Compound, Symmetry, Case, Method, Result
SiS2, "P21/c, #14", "Bi on the S site (site 2 of 2), substituted fraction x = 1/24", RS-DDH, calculated max. energy gap near E_F 2.164 eV; calculated E_gap (HOMO-LUMO) 2.164 eV; total spin magnetic moment of the cell 1 μ_B; maximum site-projected spin moment 0.411 μ_B
MgRu2O8, "P1, #1", -, r2SCAN+rVV10, magnetization M 0.2 Bohr magnetons per atom